r2SCAN+U gives KV4O8 (C2/m) a C44 of 83.9 GPa, a C55 of 26.7 GPa, a C66 of 71.6 GPa, a C15 of -15.3 GPa, a C25 of -2.0 GPa and a C35 of 5.6 GPa. r2SCAN meta-GGA predicts that orthorhombic CuNiS$_{3}$Sb (P2$_{1}$2$_{1}$2$_{1}$) has a C44 of 20.7 GPa, a C55 of 33.5 GPa and a C66 of 33.5 GPa. r2SCAN meta-GGA predicts that ScHf3Mn8 (Cm) has a C46 of -6.8 GPa. r2SCAN meta-GGA predicts that HfPtGa2 (Cmcm) has a C44 of 51.3 GPa, a C55 of 99.7 GPa and a C66 of 58.9 GPa.